Calculated properties

Formula & Space group & Method & Result \\
\hline
trigonal Ti2C (dititanium carbide) & P-3m1 & DFT (r2SCAN) & plasma frequency ω_p 3.45 eV; r.m.s. Fermi speed 3.32 ×10⁵ m/s; figure of merit ρ_0λ 14.3 ×10⁻¹⁶ Ω m²; minimum plasma energy ħω_p 2.59 eV; maximum plasma energy ħω_p 3.81 eV; ρ_0λ along the best axis 11.8 ×10⁻¹⁶ Ω m² \\
orthorhombic CoBe2 & Cmcm & DFT (r2SCAN) & plasma frequency ω_p 4.89 eV; r.m.s. Fermi speed 5.01 ×10⁵ m/s; figure of merit ρ_0λ 10.7 ×10⁻¹⁶ Ω m²; minimum plasma energy ħω_p 3.79 eV; maximum plasma energy ħω_p 6.40 eV; ρ_0λ along the best axis 6.71 ×10⁻¹⁶ Ω m² \\
Rh2VSn & I4/mmm & DFT (r2SCAN) & plasma frequency ω_p 1.50 eV; r.m.s. Fermi speed 1.98 ×10⁵ m/s; figure of merit ρ_0λ 59.7 ×10⁻¹⁶ Ω m²; minimum plasma energy ħω_p 1.32 eV; maximum plasma energy ħω_p 1.80 eV; ρ_0λ along the best axis 43.2 ×10⁻¹⁶ Ω m² \\
rhombohedral Ag6Zn3Al2 & R-3m & DFT (r2SCAN) & plasma frequency ω_p 6.96 eV; r.m.s. Fermi speed 10.0 ×10⁵ m/s; figure of merit ρ_0λ 11.1 ×10⁻¹⁶ Ω m²; minimum plasma energy ħω_p 6.83 eV; maximum plasma energy ħω_p 7.21 eV; ρ_0λ along the best axis 10.5 ×10⁻¹⁶ Ω m² \\
triclinic SrWO2N & P1 & DFT (r2SCAN) & plasma frequency ω_p 2.88 eV; r.m.s. Fermi speed 5.20 ×10⁵ m/s; figure of merit ρ_0λ 33.4 ×10⁻¹⁶ Ω m²; minimum plasma energy ħω_p 1.76 eV; maximum plasma energy ħω_p 3.99 eV; ρ_0λ along the best axis 18.8 ×10⁻¹⁶ Ω m² \\
B2 YPd & - & DFT (r2SCAN) & plasma frequency ω_p 6.54 eV; r.m.s. Fermi speed 7.83 ×10⁵ m/s; figure of merit ρ_0λ 9.06 ×10⁻¹⁶ Ω m² \\
rhombohedral ScTiAs2 & R-3m & DFT (r2SCAN) & plasma frequency ω_p 3.76 eV; r.m.s. Fermi speed 4.58 ×10⁵ m/s; figure of merit ρ_0λ 18.0 ×10⁻¹⁶ Ω m²; minimum plasma energy ħω_p 3.57 eV; maximum plasma energy ħω_p 3.84 eV; ρ_0λ along the best axis 16.9 ×10⁻¹⁶ Ω m² \\
orthorhombic LaAl2 (lanthanum dialuminide) & Imma & DFT (r2SCAN) & plasma frequency ω_p 2.79 eV; r.m.s. Fermi speed 3.17 ×10⁵ m/s; figure of merit ρ_0λ 22.8 ×10⁻¹⁶ Ω m²; minimum plasma energy ħω_p 2.59 eV; maximum plasma energy ħω_p 3.00 eV; ρ_0λ along the best axis 22.0 ×10⁻¹⁶ Ω m² \\
monoclinic Y3Ga4Al7 & C2/m & DFT (r2SCAN) & plasma frequency ω_p 3.69 eV; r.m.s. Fermi speed 5.76 ×10⁵ m/s; figure of merit ρ_0λ 22.7 ×10⁻¹⁶ Ω m²; minimum plasma energy ħω_p 3.37 eV; maximum plasma energy ħω_p 4.00 eV; ρ_0λ along the best axis 20.1 ×10⁻¹⁶ Ω m² \\
tetragonal Ti2NbPd & P4/mmm & DFT (r2SCAN) & plasma frequency ω_p 5.03 eV; r.m.s. Fermi speed 4.53 ×10⁵ m/s; figure of merit ρ_0λ 9.26 ×10⁻¹⁶ Ω m²; minimum plasma energy ħω_p 3.94 eV; maximum plasma energy ħω_p 5.49 eV; ρ_0λ along the best axis 7.76 ×10⁻¹⁶ Ω m² \\
monoclinic TaMn2Pt8 & C2/m & DFT (r2SCAN) & plasma frequency ω_p 2.10 eV; r.m.s. Fermi speed 1.92 ×10⁵ m/s; figure of merit ρ_0λ 23.7 ×10⁻¹⁶ Ω m²; minimum plasma energy ħω_p 1.68 eV; maximum plasma energy ħω_p 2.32 eV; ρ_0λ along the best axis 19.0 ×10⁻¹⁶ Ω m² \\
orthorhombic Sr3Zn2Sn3 & Cmcm & DFT (r2SCAN) & plasma frequency ω_p 1.14 eV; r.m.s. Fermi speed 4.09 ×10⁵ m/s; figure of merit ρ_0λ 179 ×10⁻¹⁶ Ω m²; minimum plasma energy ħω_p 0.87 eV; maximum plasma energy ħω_p 1.51 eV; ρ_0λ along the best axis 118 ×10⁻¹⁶ Ω m² \\